Formula  Space group  Theory  Result
LiMoP2O8  P21/c  CHGNet 0.3.0+D3(BJ) (machine-learned potential)  unit cell volume (24 atoms) 284.8 Å³; volume per atom 11.87 Å³
ordered HfSn0.5Si0.25Ge0.25O4  P-4m2  DFT (PBEsol)  unit cell volume 290.5 Å³; number of atoms in the cell 24
CdPtSn2O6  Cmmm  PET-OMat-S (machine-learned potential)  unit cell volume (20 atoms) 262.6 Å³
Pb2AlBr7  P1  r2SCAN+rVV10  unit cell volume (Z = 1) 356.4 Å³